Simulation summary

an optimally tuned hybrid (PBE-based) gives CsCl-type CsI [Pm-3m] a tuned short-range Fock exchange fraction α of 49.9 % and a spread of the Wannier function used for tuning of 2.83 Å².
an optimally tuned hybrid (PBE-based) predicts that Zr3TiO8 [I-42m] has a tuned short-range Fock exchange fraction α of 24.1 % and a spread of the Wannier function used for tuning of 1.12 Å².
an optimally tuned hybrid (PBE-based) predicts that In2AlN3 [Cmc21] has a tuned short-range Fock exchange fraction α of 20.0 % and a spread of the Wannier function used for tuning of 2.01 Å².
an optimally tuned hybrid (PBE-based) gives SnTa2O6 [Pnma] a tuned short-range Fock exchange fraction α of 44.6 % and a spread of the Wannier function used for tuning of 2.05 Å².